Computed values

compound & space group & case & method & remark & result & measured \\
\hline
Ru₂Ni₃ intermetallic & Immm, orthorhombic & - & PET-OMat-S (machine-learned potential) & - & compression modulus 229 GPa & - \\
Pm-3m FeCo(110) on Pm-3m KZnF3(100), fit 2 & - & - & r²SCAN+rVV10 & - & shortest interfacial contact distance 2.09 angstrom; interface dipole Δ 0.528 eV & - \\
barium manganese platinum oxide BaMnPtO₆ & P312, trigonal & (112̄0) face, 10.2 Å slab & LDA+U & - & maximum local spin moment 2.873 μ_B & - \\
calcium samarium aluminum oxide CaSmAlO₄ & I4mm, tetragonal & temperature: 300 & HSE06 & - & κL,c (300 K, BTE, HSE06) 5.34 W/(m·K) & - \\
MnNi5In4 & P4/mmm & - & PBEsol & - & formation enthalpy -0.1 eV per atom & - \\
skutterudite BaRu₄Sb₁₂ & - & - & r2SCAN & - & real relative permittivity (n² − k²) at 633 nm 25; dielectric loss factor ε″ at 633 nm wavelength 14 & - \\
Dy2O3 & Ia-3 & - & r²SCAN shifted to the HSE06 gap & 4f levels left out & n∞ 1.90; electronic dielectric constant 3.62; refractive index n (λ = 589 nm) 1.93; V-number 45; E_onset (direct absorption, α = 1/μm) 5.53 eV; computed absorption onset relative to the band gap 0.04 eV & refractive index 1.9757 (cubic, single crystal, at 589 nm, 298 K); Dy2O3 (Ia-3): electronic permittivity 3.42 (optical region, evaporated thin film) \\
HfZrAl & P63/mmc & - & BEEF-vdW & - & compression modulus 110 GPa & - \\
bismuth indium selenide Bi₂In₂Se₅ & P3̄m1, trigonal & - & r²SCAN + spin-orbit coupling & The undoped crystal's own electrons and holes change the coefficient by 10 μV/K or more up to 10²⁰ per cm³ at 300 K, up to 10²¹ at 600 K and up to 10²¹ at 900 K, and the second set's often at heavier doping and lower temperature too. Those values, of which some even have their sign reversed, hang on the overlap, and on giving electrons and holes the same relaxation time. r2SCAN can close a real gap. HSE06 gives these bands no gap & intrinsic Saa(300 K) 11 uV/K; intrinsic Saa(600 K) 12 uV/K; intrinsic Saa(900 K) 8 uV/K; thermopower S (undoped, c direction, 600 K) -39 uV/K; thermopower S (undoped, c direction, 900 K) -54 uV/K & - \\
silver tantalum telluride AgTa₂Te₄ & Pm, monoclinic & - & r²SCAN+rVV10 & - & elastic constant C46 -0.6 GPa & - \\
K₃Sm(BO₃)₂ & Pnma, orthorhombic & - & r2SCAN & - & electron density-of-states effective mass 0.56 m_0; Nc at 300 K 1.1e+19 cm⁻³; energy distance from the lowest conduction band to the next 0.90 eV; effective mass of a hole (m*h) 4.5 m_0; m*_DOS,h 7.4 m_0; effective density of states at the valence band edge at 300 K 5.1e+20 cm⁻³ & - \\
BaY₂Zn₆ intermetallic & P6/mmm, hexagonal & - & r2SCAN & - & formation enthalpy -0.3 eV per atom & - \\